Computed values

Calculations on an InGaAs (In content 18.75%)/AlGaAs (Al content 50%) heterostructure (substrate: GaAs(001)) with HSE06 + SOC yield a conduction band lineup (second layer measured from the first layer) of 0.559 eV, a valence band lineup (first layer measured from the second layer) of 0.362 eV, a calculated band gap of the first layer of 1.03 eV and a calculated band gap of the second layer of 1.96 eV. Calculations on rubidium lithium mercury telluride (RbLiHgTe) in No. 216 with HSE06 hybrid DFT yield a mean atomic volume of 32.7 Å³ per atom. With r2SCAN+rVV10, we obtain for cubic antiperovskite SnBa3N a magnetic polarization J of 0.054 T and a spin polarization at the Fermi level of -72 %. With r2SCAN meta-GGA, we obtain for bismuth zinc sulfide (Bi2ZnS4) in No. 12 a convex hull distance ΔE_hull of 68 meV/atom, a cohesive energy of the solid of 3.07 eV per atom, a calculated density of 6.09 g/cm³ and a formation energy per atom including spin-orbit coupling of -0.427 eV per atom. With r2SCAN meta-GGA, we obtain for GeO2 in I-4m2 (remark: signs depend on the cell's orientation) a Pockels tensor component r13 of 1.95 pm/V and a Pockels tensor component r51 of 1.62 pm/V. Calculations on calcium tungsten fluoride (CaWF5) in No. 14 with HSE06 hybrid DFT yield a calculated energy band gap of 3.10 eV. With r2SCAN+rVV10 with HSE06 band edges, we obtain for Bi(0001) on top of bixbyite-type Sc2O3(110) a ΦBn of 2.89 eV. Calculations on NiZr2Se4 in Cm with r2SCAN meta-GGA yield an imaginary part of the interband dielectric function at 0.5 eV of 3.7, an imaginary part of the interband dielectric function at 0.75 eV of 6.2, an imaginary part of the interband dielectric function at 1 eV of 16, an imaginary part of the interband dielectric function at 1.25 eV of 18, an imaginary part of the interband dielectric function at 1.5 eV of 15 and an imaginary part of the interband dielectric function at 2 eV of 9.8.